First-principles data

| crystal | space group | method | result |
|---|---|---|---|
| MgBe2H6 | #4 | r²SCANh | volume of the conventional unit cell (18 atoms) 153.7 Å³ |
| Li2InAlSe2S2 | C2 | PET-MAD-S 1.6 (machine-learned potential) | volume of the conventional unit cell 363.0 Å³; number of formula units Z 2 |